DFT results

* Mg₅Cd (Amm2), with the lattice vectors of Mg₅In: DFT-HSE06 density of states within about 0.2 eV of the Fermi energy 0.307 states/eV per atom
* W₂IrRu (Cmmm): rSCAN density of states within about 0.2 eV of the Fermi energy 0.726 states/eV per atom
* TiMg (P4/nmm): revTPSS density of states within about 0.2 eV of the Fermi energy 0.580 states/eV per atom
* LaBr₂ (R3m), -1.2% (0001) biaxial strain: HSE06+D3(BJ) (remark: doubtful: the average over energy may be far from the value at the Fermi level itself, and can even change the other way) density of states within about 0.2 eV of the Fermi energy 1.181 states/eV per atom
* TiMnCoGa (F4̄3m): PBEsol+SOC density of states within about 0.2 eV of the Fermi energy 1.069 states/eV per atom, highest spin magnetic moment among all atomic sites 0.914 μ_B, largest magnitude of the atomic orbital moment μ_L 0.046 μ_B
* MnCoAl₂ (P4/mmm), with the lattice vectors of MnCoZn₂: DFT-HSE06 density of states within about 0.2 eV of the Fermi energy 0.337 states/eV per atom, spin polarisation near the Fermi level -37.95 %, highest spin magnetic moment among all atomic sites 3.868 μ_B
* Mg₈AuAl₂(001) slab (Immm), film thickness 21.4 Å: BEEF-vdW density of states within about 0.2 eV of the Fermi energy 0.374 states/eV per atom
* Fe₃Pt₂Ni (C2/m), at 6 GPa: DFT-HSE06 density of states within about 0.2 eV of the Fermi energy 0.415 states/eV per atom, spin polarisation near the Fermi level -44.42 %, highest spin magnetic moment among all atomic sites 3.426 μ_B
* CoIn₆ (P4/mmm), -2% [100] uniaxial strain: DFT-PBEsol density of states within about 0.2 eV of the Fermi energy 0.649 states/eV per atom, energy relative to the unstrained structure 2.452 meV per atom, uniaxial tensile stress (negative in compression) -1.400 GPa
* AcFeO₆Br (P312): MGGAC density of states within about 0.2 eV of the Fermi energy 0.434 states/eV per atom, spin polarisation near the Fermi level -0.10 %, highest spin magnetic moment among all atomic sites 2.814 μ_B
* SrIrNi (Imma): HISS density of states within about 0.2 eV of the Fermi energy 0.390 states/eV per atom
* L12 AlCu₃: DFT-PBEsol density of states within about 0.2 eV of the Fermi energy 0.298 states/eV per atom, average Fermi velocity 10.78 10⁵ m/s
* 1T-PdSe₂ (P3̄m1), at 20 GPa: DFT-HSE06 density of states within about 0.2 eV of the Fermi energy 0.283 states/eV per atom, average Fermi velocity 6.690 10⁵ m/s
* IrPdGe₂(100) slab (Pmn2₁), film thickness 3.6 Å: DFT-PBEsol density of states within about 0.2 eV of the Fermi energy 0.653 states/eV per atom
* Hf₂Si(100) slab (I4/mcm), film thickness 9.8 Å: DFT-r2SCAN density of states within about 0.2 eV of the Fermi energy 0.639 states/eV per atom
* Sb₃GaN₄ (P3m1): WC density of states within about 0.2 eV of the Fermi energy 0.338 states/eV per atom
* Sn₃Be₂Se₃Te₂ (R3m), at 4 GPa: DFT-r2SCAN density of states within about 0.2 eV of the Fermi energy 0.293 states/eV per atom
* Ag₈Zn₂Ga, slab model of the (001) surface, about 12 Å thick, orientation given in the ordered crystal's axes, with gold in place of the outermost silver: DFT-HSE06 density of states within about 0.2 eV of the Fermi energy 0.299 states/eV per atom
* La8AgSn2 (C2/m), (100) surface, 9.4 Å film: r²SCAN+rVV10 density of states within about 0.2 eV of the Fermi energy 0.898 states/eV per atom
* Mg₄CuAg₂ (R3̄m): DFT-PBEsol density of states within about 0.2 eV of the Fermi energy 0.312 states/eV per atom, G_Hill 23.27 GPa, E_VRH 61.68 GPa, elastic modulus C11 99.46 GPa, elastic modulus C12 51.35 GPa, elastic modulus C13 35.87 GPa
* hexagonal HfB₂, +3% [0001] uniaxial strain, lateral dimensions fixed: AM05 density of states within about 0.2 eV of the Fermi energy 0.102 states/eV per atom, energy relative to the unstrained structure 12.99 meV per atom, uniaxial tensile stress (negative in compression) 13.95 GPa
* Fe3Si2 (R-3m), -1.5% biaxial strain in the (0001) plane: DFT-PBEsol density of states within about 0.2 eV of the Fermi energy 0.710 states/eV per atom, spin polarisation near the Fermi level -50.48 %, highest spin magnetic moment among all atomic sites 1.571 μ_B, average of the two in-plane principal stresses (tension taken as positive) -7.968 GPa
* PdNb₂Se₆ (C2/m), -1.5% (100) biaxial strain: r²SCAN+D3(BJ) density of states within about 0.2 eV of the Fermi energy 0.497 states/eV per atom, energy relative to the unstrained structure 2.577 meV per atom, average of the two in-plane principal stresses (tension taken as positive) -1.188 GPa
* Lu₅Se₄S (I4/mmm): BEEF-vdW density of states within about 0.2 eV of the Fermi energy 0.391 states/eV per atom